Crystal, Symmetry, Functional, Result
lanthanum iridium germanide LaIrGe, I41md, r2SCAN, unit cell volume 272.4 Å³; number of atoms in the cell 12; volume per atom 22.70 Å³
cesium hydride CsH, I41/amd, r2SCAN, unit cell volume (8 atoms) 255.9 Å³